| formula | space group | method | direction-averaged hole mass mh (harmonic mean) [mₑ] |
|---|---|---|---|
| K3TeF | Pm-3m | GGA-PBE | 0.682 |